Calculated properties

Mg5Nb3N8 in R-3m by r2SCAN -> 11 component of the elastic stiffness tensor in Voigt notation 452 GPa, 12 component of the elastic stiffness tensor in Voigt notation 111 GPa, 13 component of the elastic stiffness tensor in Voigt notation 80.7 GPa, 33 component of the elastic stiffness tensor in Voigt notation 412 GPa, 44 component of the elastic stiffness tensor in Voigt notation 125 GPa, 14 component of the elastic stiffness tensor in Voigt notation 20.1 GPa
Co2TiGa in P4/mmm by r2SCAN -> shortest Co–Ga distance 2.52 angstrom, shortest Co–Ti distance 2.52 angstrom
CaHf4S8 in R-3m by r2SCAN -> ε1 at 633 nm 4.7, dielectric loss factor ε″ at 633 nm wavelength 0.18
PdCd15Ge8Si8P32 in I-4 by r2SCANh -> calculated band gap including spin-orbit coupling 0.98 eV, ρ 4.33 g/cc, decomposition energy (negative if stable) 23 meV/atom
ordered GeS0.25Se0.75 in Cmc21, free-standing 2D crystal, 1 layer by LDA -> conduction band minimum below the vacuum level 3.70 eV
Hf2SiO in P63/mmc by BEEF-vdW -> atomic volume 14.7 Å^3/atom
Ti4Ta2Ge5 in Ibam by r2SCAN -> bulk modulus B 156 GPa
TaVC2 in R-3m by r2SCAN -> absorption cross section per unit volume of a small sphere in water from 400 to 700 nm 15 μm²/μm³, absorption cross section per unit volume of a small sphere in water from 700 to 1350 nm 5.4 μm²/μm³
MgTi2VN4 in P2/c, double counting: following, kelvin: 600 by PBEsol+DMFT at 600 K -> magnetic-ion character at the poorer band edge in DMFT, set to 0 if gapless or if a wide band determines the gap 0.00 %
TaWSi2C4 in P3m1 by MACE-MPA-0 (machine-learned potential) -> lowest ω_opt(Γ) (< 0 if imaginary) 19.83 cm-1
ordered Mg0.5Cd0.5S in C2/m by r2SCAN -> enthalpy of formation -1.17 eV atom⁻¹
CuBi2 in C2/m by r2SCAN+rVV10 -> DOS at the Fermi level 0.39 per eV per atom
Na2LiLaBr6 in R3 by r2SCAN+rVV10 -> shortest Li–Br distance 2.72 angstrom, shortest Na–Br distance 2.87 angstrom, shortest La–Br distance 2.91 angstrom
Ni2B (dinickel boride) in I4/mcm by r2SCAN -> cohesion energy 5.45 eV atom⁻¹
GeBO3 in Cm by r2SCAN -> shear modulus G 10 GPa, E 27 GPa
ZrAgGe2 in P4/nmm, on the lattice of ZrCuGe2 by r2SCAN -> mean nearest-neighbour (NN) spacing 2.696 angstrom, average Ag-site bond length (8 nearest neighbors) 2.680 angstrom
BaCu2O2 in I41/amd by r2SCAN -> r2SCAN-BTE phonon thermal conductivity at 300 K, maximised over all directions 3.14 W m⁻¹ K⁻¹
CaMo3(BO3)4 in C2 by r2SCAN+U -> enthalpy of formation -2.50 eV atom⁻¹
ordered TiCu2In0.75Al0.25 in Pm-3m by r2SCAN -> bulk modulus B 134 GPa
Ba3Sn2O7 in I4/mmm, substitutional potassium impurity at the barium site (KBa), site 4e at 0 0 0.19 by r2SCAN with HSE06 band edges (remark: further charges may be stable) -> zero-phonon line for electron capture in charge state 0 2.77 eV, E_rel (e⁻ capture at q = 0) 0.84 eV, mean phonon energy ħω for electron capture at q = 0 47 meV, lower bound on the HR factor for electron capture at charge 0 18.0, classical ΔEb for nonradiative electron capture at charge 0 1.10 eV, emission maximum assuming radiative electron capture by a center of charge 0 1.92 eV
HfCoZn in Cmcm by r2SCAN -> Vzz(Hf) 11.9 ×10²¹ V/m², EFG asymmetry (Hf) 0.55, magnitude of CQ(Hf) 967 MHz, position of the highest-frequency peak in the hafnium NQR spectrum 201 MHz, Vzz(Co) -1.32 ×10²¹ V/m², EFG asymmetry (Co) 0.81
BaFe8As4 in I4/m by r2SCAN (remark: metallic, and in good metals electrons carry most of the heat) -> ratio of bulk to shear moduli (K/G) 2.18, longitudinal acoustic velocity 4.55 km/s, speed of sound (transverse waves) 2.43 km/s, average speed of sound 2.71 km/s, Debye temperature 318 K, minimum lattice thermal conductivity 0.81 W m⁻¹ K⁻¹
Ta5Se2 in I4/mmm by r2SCAN+rVV10 -> reflectivity (450 nm) 39 %, reflectivity (550 nm) 51 %, reflectivity (633 nm) 52 %, reflectivity (650 nm) 53 %
Au(SeO3)Cl in P-1 by r2SCAN+rVV10 -> bulk modulus B 26 GPa